Simulation summary

TiVCo (Amm2) by r2SCAN meta-GGA -> ħω_p 1.68 eV, RMS Fermi velocity 1.42 ×10⁵ m/s, ρλ 27.0 ×10⁻¹⁶ Ω m², min. plasma freq. 1.43 eV, highest plasma frequency ωp in any direction 1.89 eV, ρ0λ along the best axis 23.4 ×10⁻¹⁶ Ω m²
SrLaPS (R3m) by r2SCAN and r2SCAN+rVV10 -> maximum polar-mode LO frequency ωLO 302 cm⁻¹